formula, symmetry, method, spin Hall conductivity σSH from the r2SCAN meta-GGA [ħ/e S/cm], "σSH (r2SCAN, spin ∥ spin current) [ħ/e S/cm]"
MgBi2, Cmcm, "r2SCAN, intrinsic part, bands filled at 300 K", 587, 228
beta-tungsten monoboride, Cmcm, "r2SCAN, intrinsic part, bands filled at 300 K", -228, 179
HgAuTe5, R3m, "r2SCAN, intrinsic part, bands filled at 300 K", -45, 152